[r²SCAN+rVV10] GaZn₂AgO₄ (Aem2, no. 39) (remark: doubtful: it includes the strain energy of another functional's geometry): energy relative to the I-42m order = 36.78 meV/atom